Computed values

According to r2SCAN+rVV10, orthorhombic BaCl₄Pd in Pbcn has a mean atoms-in-molecules (AIM) basin volume for Ba of 26.4 Å3, a mean atoms-in-molecules (AIM) basin volume for Pd of 18.4 Å3 and a mean atoms-in-molecules (AIM) basin volume for Cl of 28.6 Å3.
At the PET-MAD-S 1.6+D3(BJ) (machine-learned potential) level, tetragonal Cd₄SSe₂Te in I4̄2m shows a volume of 28.9 Å³ per atom.
At the r2SCAN with HSE06 band edges level, interstitial H in BaBe2Si2O7 in Pmn21 (in the growth that favours it most) shows a formation energy at the VBM for charge state +1 of -2.09 eV, a formation energy at the VBM for charge state 0 of 3.64 eV and a formation energy at the VBM for charge state -1 of 7.46 eV.
At the DFT-r2SCAN level, TaSi₃ on an a-HfO₂ substrate (remark: a learned potential made the glass; this method failed a lab check: effective work function on HfO₂) shows an effective gate work function φm,eff of 3.984 eV.